Calculations on TlLaTiO4 (P4/nmm) with r²SCAN+rVV10 yield a unit cell volume of 208.0 Å³ and a number of formula units Z of 2. With r2SCAN meta-GGA, we obtain for Zr2FeRh (P4/mmm) a volume of the unit cell of 68.06 Å³ and a number of formula units Z of 1.